Simulation summary

LiBaGaF₆ in P312, V_{F}[0] defect, 27-atom cell by GGA-PBE => net spin moment of the cell 1 μB